PBEsol predicts that Hg2Be4SeTe5 [P3m1] has a softest optical mode frequency at q = 0 (negative if unstable) of 12.72 cm⁻¹.
PBEsol gives MgNb2O5 [Cmcm] a softest optical mode frequency at q = 0 (negative if unstable) of -156.9 cm⁻¹.
PET-OMat-S (machine-learned potential) gives Hf3SnSi [Cmmm] a softest optical mode frequency at q = 0 (negative if unstable) of 81.68 cm⁻¹.
PET-OMat-S (machine-learned potential) gives Li2MnCl4 [I-4] a softest optical mode frequency at q = 0 (negative if unstable) of 77.19 cm⁻¹.
PBEsol gives K3P [P63/mmc] ((0001)-plane biaxial strain: +2.4%) a softest optical mode frequency at q = 0 (negative if unstable) of 55.91 cm⁻¹.
r²SCAN predicts that Ca2Pd3Au [R-3m] has a softest optical mode frequency at q = 0 (negative if unstable) of 55.20 cm⁻¹.
PET-OMat-S (machine-learned potential) predicts that Pt3Au6ZnHg2 [Cmm2] (ε_biax = +2% in the (100) plane, all other strains zero) has a softest optical mode frequency at q = 0 (negative if unstable) of 30.82 cm⁻¹.
r²SCAN gives Ti2AlC [R-3m] (-0.5% biaxial strain in the (11-20) plane) a softest optical mode frequency at q = 0 (negative if unstable) of 184.8 cm⁻¹.
PBEsol gives SnGeSi [C2/m] ((100)-plane biaxial strain: -1.6%) a softest optical mode frequency at q = 0 (negative if unstable) of 50.08 cm⁻¹.
HSE06 gives Rh5Ni [P4/mmm] (ε = +2% along [001], all other strain components zero) a softest optical mode frequency at q = 0 (negative if unstable) of 91.10 cm⁻¹.
PBEsol predicts that ordered BaS0.5Se0.5 [P4/mmm] (lattice parameters set to Sr2SSe values) has a softest optical mode frequency at q = 0 (negative if unstable) of 35.32 cm⁻¹, an ε_∞ (isotropic average) of 6.035, a long-wavelength refractive index n_∞ averaged over polarisation directions of 2.457 and a double refraction (n_e − n_o) of -0.005.
rVV10 gives HfSnS2Se2 [Cm] (-3% strain applied along the [001] axis) a softest optical mode frequency at q = 0 (negative if unstable) of 47.91 cm⁻¹.